Crystal & Symmetry & Functional & Cohesive energy with spin-orbit coupling [eV/atom] \\
\hline
Rb$_3$Na$_2$OsO$_6$ & C2/m & r²SCAN & 3.94 \\
Rb$_4$IrO$_6$ & R$\bar{3}$c & r²SCAN & 3.66 \\
Li$_5$TaO$_5$ & C2/c & r²SCAN & 5.18 \\
Y$_{11}$Ir$_5$O$_{28}$ & P1 & r²SCAN & 6.35 \\
MnPt$_3$O$_6$ & Cmmm & r²SCAN & 4.52 \\
PtTiF$_6$ & C2/m & r2SCAN+rVV10 & 4.62 \\
LaOsO$_5$ & C2/c & r²SCAN & 5.70 \\
K$_2$PtH$_2$F$_8$ & P2$_1$/c & r²SCAN & 3.60 \\